{"formula": "dolomite-type BaB2TiO6", "sg": "R-3", "xc": "WC", "remark": "doubtful: it includes the strain energy of another functional's geometry", "E_f [eV/atom]": -2.86}
{"formula": "gallium niobate (GaNbO4)", "sg": "F-43m, #216", "xc": "PBEsol", "E_f [eV/atom]": -2.34}